Simulation summary

crystal	space group	method	remark	bulk modulus B_0 [GPa]
Ni5PdS8	F-43m	r2SCAN meta-GGA	-	109
AgZn4Al	C2/c	r2SCAN meta-GGA	-	70
double perovskite Ca2FeIrO6	-	r2SCAN+U	-	176
Ho2CF2	P-3m1	r2SCAN meta-GGA	-	133
Zr3NbAl2C2	P3m1	r2SCAN meta-GGA	-	142
TiTaVO6	P42nm	r2SCAN+U	-	233
Ba3ZnTiWO9	P6_3mc	r2SCAN meta-GGA	-	123
Mo9O26	P2/c	r2SCAN+U	-	99
cubic perovskite BaZrO3	-	r2SCAN meta-GGA	-	163
Ba3GaGe3	Imm2	r2SCAN meta-GGA	-	37
Ca3Ir2Au	P4/mmm	DFT (PBEsol)	-	80
Ta5WRu4	P4/mmm	PET-OMAD-S (machine-learned potential)	doubtful: the cell is unstable against strain in DFT	252
SrTiSi2O7	Cmcm	r2SCAN+rVV10	-	110
ZrNiSi2	P4mm	PET-OMat-S (machine-learned potential)	-	115
B31 RhGe	-	r2SCAN meta-GGA	-	169
Zn5TeSe4	I-4	r2SCAN meta-GGA	-	62
AlCr2O6	P321	r2SCAN meta-GGA	-	237
K2PtTe3O12	R-3m	r2SCAN meta-GGA	-	117
Li16Zn8Al16Se39	P1	r2SCAN+rVV10	-	43
NbNi	R-3m	r2SCAN meta-GGA	-	208
La6RhBi2	P-62m	r2SCAN+rVV10	-	47
La2C2F	C2/c	r2SCAN+rVV10	-	54
HfZr2IrCu2Al3	Amm2	r2SCAN meta-GGA	-	146
Pd4As	P-42_1c	r2SCAN meta-GGA	-	163